Compound; Space group; Theory; Result
Sr6PbO8; Fm-3m; HSE06; "calculated Eg^dir 3.06 eV; calculated Eg (with SOC) 2.95 eV; calculated direct band gap with SOC 3.06 eV"
MnSn₅Se₆; C2/m; HSE06; calculated Eg^dir 0.55 eV
Li₂CaMgCl₆; R3; HSE06; "calculated Eg^dir 7.08 eV; calculated Eg (with SOC) 7.05 eV"
CoPt(NH₃)₄(C₂O₄)₂·4H₂O; I222; r²SCAN+U+rVV10; "calculated Eg^dir 3.53 eV; calculated Eg (with SOC) 3.19 eV"
C₉H₁₈N₄O₅; P2₁; HSE06; "calculated Eg^dir 5.29 eV; calculated Eg (with SOC) 5.03 eV"
V₂OF₅; P1; HSE06; calculated Eg^dir 2.89 eV
Ni₂MnSbO₆; P1; HSE06; "calculated Eg^dir 2.54 eV; calculated Eg (with SOC) 2.44 eV"
Cs₃Sn₂I₂Cl₅; I4/mmm; r²SCAN+rVV10; "calculated Eg^dir 1.43 eV; calculated Eg (with SOC) 1.23 eV"
Y6NbO12; R-3; HSE06; calculated Eg^dir 1.75 eV
Ti₃Te₂O₁₂; P321; HSE06; "calculated Eg^dir 3.68 eV; calculated Eg (with SOC) 3.67 eV"
NiTiTeO₆; P3̄1c; r²SCAN+U; calculated Eg^dir 3.08 eV
AlGeTe₃; P3̄1m; r²SCAN+rVV10; "calculated Eg^dir 1.48 eV; calculated Eg (with SOC) 1.12 eV"
CaSb₂Te₄; R3̄m; HSE06; calculated Eg^dir 0.88 eV
CsCoVF6; P-1; HSE06; calculated Eg^dir 3.62 eV
ScInSe₃; Cmc2₁; HSE06; "calculated Eg^dir 1.84 eV; calculated Eg (with SOC) 1.31 eV"
CsGd(NH₂)₄; Cc; HSE06; calculated Eg^dir 4.04 eV